Simulation summary

DFT-LDA predicts that RbLiCl2 (P4/nmm) has a volume of the conventional unit cell of 188.6 Å³ and a number of atoms in the cell of 8.
DFT (PBE) gives the Au-Ga compound AuGa (Pnma, #62) a volume of the conventional unit cell of 148.2 Å³ and a number of formula units Z of 4.
DFT-LDA gives fluorite-type strontium fluoride a volume of the conventional unit cell (12 atoms) of 180.5 Å³ and a volume per atom of 15.04 Å³.
DFT (PBE) predicts that lead aluminum titanium oxide (PbAl2TiO6) (Imm2, #44) has a volume of the conventional unit cell of 212.5 Å³, a number of formula units Z of 2 and a volume per atom of 10.63 Å³.
r2SCAN meta-GGA predicts that V5Al (Cmmm) has a volume of the conventional unit cell of 162.9 Å³, a number of formula units Z of 2 and a volume per atom of 13.57 Å³.
DFT (PBEsol) gives the La-Hg-Ga compound La4Hg3Ga (R-3m, #166) a volume of the conventional unit cell (hexagonal axes, Z = 3) of 663.7 Å³.
PET-OMAD-S (machine-learned potential) predicts that mercury cadmium telluride (Hg4CdTe5) (I-4m2, #119) has a volume of the conventional unit cell (20 atoms) of 691.4 Å³.
r2SCAN meta-GGA predicts that titanium tantalum aluminum carbide (TiTa2AlC2) (P6_3/mmc, #194) has a volume of the conventional unit cell of 154.7 Å³ and a number of atoms in the cell of 12.
r2SCAN meta-GGA gives molybdenum niobium nitride (MoNb2N3) (P4/mmm, #123) a volume of the conventional unit cell (12 atoms) of 127.1 Å³.
r2SCAN meta-GGA predicts that the Sc-Pd-Ag-Au compound Sc2Pd2AgAu (Amm2, #38) has a volume of the conventional unit cell (Z = 2) of 211.1 Å³.
r2SCAN meta-GGA gives Mg3HgS4 (Pmn21) a volume of the conventional unit cell of 375.4 Å³ and a number of formula units Z of 2.
r2SCAN meta-GGA gives the Hf-Co-Zn compound Hf3Co8Zn (R3m, #160) a volume of the conventional unit cell (hexagonal axes, Z = 3) of 475.6 Å³.
PET-MAD-S 1.6 (machine-learned potential) predicts that CaMgZn2Sn2Se8 (C2, #5) has a volume of the conventional unit cell (Z = 2) of 804.2 Å³.
DFT (PBEsol) predicts that cesium gold chloride (Cs5AuCl4) (C2/m, #12) has a volume of the conventional unit cell (20 atoms) of 837.0 Å³.
DFT (PBEsol) predicts that Rh4IrPtAl6 (P4/mmm) has a volume of the conventional unit cell (12 atoms) of 160.7 Å³.
r2SCAN meta-GGA predicts that BeTa2O6 (P321) has a volume of the conventional unit cell of 97.11 Å³ and a number of atoms in the cell of 9.